DFT results

Crystal; Symmetry; System; Functional; Result
Al6 As3 Ga1 P4; R3m; -; DFT (r2SCAN); frequency of the lowest Γ-point optical mode (negative values denote imaginary frequencies) 46.20 cm^-1
In1 Rh2 Zn1; Fm3̄m; -; DFT (r2SCAN); frequency of the lowest Γ-point optical mode (negative values denote imaginary frequencies) 171.5 cm^-1
TiV2Ru; F-43m; at 6 GPa; DFT (r2SCAN); frequency of the lowest Γ-point optical mode (negative values denote imaginary frequencies) 230.5 cm^-1
ordered Ba₀.₅Sr₀.₅F; R3̄m; +3% biaxial strain parallel to (0001); HSE12s; frequency of the lowest Γ-point optical mode (negative values denote imaginary frequencies) 72.07 cm^-1
InAl4Sb5; Imm2; +3% biaxial strain in the (001) plane; DFT (r2SCAN); frequency of the lowest Γ-point optical mode (negative values denote imaginary frequencies) 48.17 cm^-1
Cd3HgSeTe3; R3m; -; DFT (PBEsol); frequency of the lowest Γ-point optical mode (negative values denote imaginary frequencies) 20.05 cm^-1
Cd4PbS5; I4/mmm; -; PET-MAD-S 1.6 (machine-learned potential); frequency of the lowest Γ-point optical mode (negative values denote imaginary frequencies) 38.67 cm^-1
Al2 Ga1 In1 Sb4; P4̄m2; under 1 GPa; DFT (PBEsol); "frequency of the lowest Γ-point optical mode (negative values denote imaginary frequencies) 36.72 cm^-1; lattice thermal conductivity at room temperature, averaged over x, y and z 13.88 W/m-K; lattice thermal conductivity perpendicular to the c axis at room temperature 15.01 W/m-K; c-axis κ_lat at room temperature 11.61 W/m-K; average κL at room temperature (isotopically pure) 14.00 W/m-K"
Au1 Rb1 S2 Se1; C2/c; -; DFT (r2SCAN); "frequency of the lowest Γ-point optical mode (negative values denote imaginary frequencies) 15.69 cm^-1; mean high-frequency relative permittivity 5.043; zero-frequency electronic refractive index (directional average) 2.246"
Ag1 Bi1 Sr1; I4₁md; -; MACE-MPA-0 (machine-learned potential); frequency of the lowest Γ-point optical mode (negative values denote imaginary frequencies) 29.95 cm^-1
Ag1 Cu1 Ir1; P4/nmm; -; DFT (PBEsol); "frequency of the lowest Γ-point optical mode (negative values denote imaginary frequencies) 57.61 cm^-1; 300 K lattice-scattering resistivity in the basal plane 12.73 μΩ-cm; ρc (phonon-limited, 300 K) 43.89 μΩ-cm; electron-phonon coupling constant λ 0.397; electronic mean free path ℓ at room temperature 5.639 nm"
As2 Mo1; C2/m; +1.6% biaxial strain parallel to (001); DFT (PBEsol); frequency of the lowest Γ-point optical mode (negative values denote imaginary frequencies) 136.8 cm^-1
Bi2 Co1 O6; P3̄1m; +0.8% [0001] uniaxial strain; SevenNet-l3i5 (machine-learned potential); frequency of the lowest Γ-point optical mode (negative values denote imaginary frequencies) 39.43 cm^-1
Cu2 In3 Ti3; P6̄2m; -; SevenNet-l3i5 (machine-learned potential); frequency of the lowest Γ-point optical mode (negative values denote imaginary frequencies) 72.31 cm^-1
GaAl2BP4; Pm; -; DFT (PBEsol); frequency of the lowest Γ-point optical mode (negative values denote imaginary frequencies) 106.7 cm^-1
Bi1 S1 Te1; C2/m; uniaxial ε_[010] = +3.6%, ε⊥ = 0; DFT (PBEsol); frequency of the lowest Γ-point optical mode (negative values denote imaginary frequencies) 27.18 cm^-1